Ca2ZnSb2 (Pm) by r2SCAN+rVV10 → energy of formation -1.0 eV per atom
Ag(O2)F2 (C2/m) by r2SCAN+rVV10 → energy of formation -0.8 eV per atom
AlB2 (P6/mmm) by DFT (r2SCAN) → energy of formation 0.0 eV per atom [expt.: formation enthalpy -16 kcal/mol (298 K)]
monoclinic Tl5AcSe4 (C2/m) by r2SCAN+rVV10 → energy of formation -0.9 eV per atom
triclinic ordered Ta1.5Nb0.5SnS6 (P1) by DFT (PBEsol) → energy of formation -0.7 eV per atom
monoclinic Y4RuIr (C2/c) by DFT (r2SCAN) → energy of formation -0.5 eV per atom
C18H14O2Se2 (P-1) by HSE06+D3(BJ) (remark: doubtful: it includes the strain energy of another functional's geometry) → energy of formation 0.0 eV per atom
monoclinic Rb2YUTe4 (P2/m) by r2SCAN+rVV10 → energy of formation -1.4 eV per atom
tetragonal Ta7Mo5 (P4/mmm) by DFT (r2SCAN) → energy of formation -0.2 eV per atom
rhombohedral ordered In0.8Al0.2As (R3m) by MACE-MPA-0 (machine-learned potential) → energy of formation -0.3 eV per atom
La2Ru2Al (Cmce) by DFT (r2SCAN) → energy of formation -0.4 eV per atom
trigonal LuZr2N3 (P-3m1) by optB88-vdW → energy of formation -2.3 eV per atom
tetragonal SrLaMgIn (P4mm) by DFT (r2SCAN) → energy of formation -0.3 eV per atom
rhombohedral La4PtAg2In (R-3m) by DFT (r2SCAN) → energy of formation -0.6 eV per atom
2H-CuAlO2 (P6_3/mmc) by DFT (r2SCAN) → energy of formation -2.3 eV per atom
NbV3Pd8 (Pmmm) by DFT (r2SCAN) → energy of formation -0.3 eV per atom
tetragonal ZnSc3Ru2 (P4/mmm) by PET-OMat-S (machine-learned potential) → energy of formation -0.5 eV per atom
K8SrCdW4ReO20(AsO4) (P1) by hybrid DFT (HSE06) → energy of formation -2.1 eV per atom
Ta2RhTe6 (C2/m) by r2SCAN+rVV10 → energy of formation -0.4 eV per atom
orthorhombic BiInO4 (Cmmm) by DFT (r2SCAN) → energy of formation -1.3 eV per atom
orthorhombic ordered Ga0.5Al0.5P0.5Sb0.5 (Pmm2) by DFT (PBEsol) → energy of formation -0.2 eV per atom
monoclinic ordered NbSSe0.5Te0.5 (Pm) by rVV10 → energy of formation -0.9 eV per atom
hexagonal Hf5Sn3 (P6_3/mcm) by r2SCAN+rVV10 → energy of formation -0.5 eV per atom
NiNb3F18 (R32) by r2SCAN+rVV10 → energy of formation -3.1 eV per atom
monoclinic NaTl3Fe2Cl8 (C2) by r2SCAN+U+rVV10 → energy of formation -1.3 eV per atom
cubic Ge32NSe31 (Pm-3m) by DFT (r2SCAN) → energy of formation -0.1 eV per atom
tetragonal CuMgFeF6 (P4_2nm) by r2SCAN+U → energy of formation -2.7 eV per atom
tetragonal CoCu2AuIn2 (P-4m2) by hybrid DFT (HSE06) → energy of formation 0.2 eV per atom
cubic NbOsAs (F-43m) by RPA@r2SCAN → energy of formation -0.3 eV per atom
hexagonal HfNiP (P6_3/mmc) by DFT (r2SCAN) → energy of formation -1.2 eV per atom
tetragonal Sr3Sc2Ag2O5Se2 (I4/mmm) by SevenNet-l3i5 (machine-learned potential) → energy of formation -2.4 eV per atom
tetragonal Hf5Fe4Ni (P4/mmm) by DFT (r2SCAN) → energy of formation -0.2 eV per atom